Computed values

Formula  Functional  Minimum distance across the interface d_min [angstrom]  Interface dipole barrier [eV]
hexagonal GaN (10-10) covered by hexagonal Zn (0001)  r2SCAN+rVV10  1.96  -0.120